Calculations on a Ti₃Al(0001) [P6₃/mmc]/LaPb₃(111) [Pm-3m] stack with r²SCAN+rVV10 yield a work of separation (WoS) of 2.30 J/m2, a shortest distance across the interface of 2.73 angstrom and a ΔΦ (Ti₃Al relative to LaPb₃) of 0.378 eV.